## AgPtO2 (P2/m, no. 10)
DFT (r2SCAN) results
unit cell volume (8 atoms): 108.6 Å³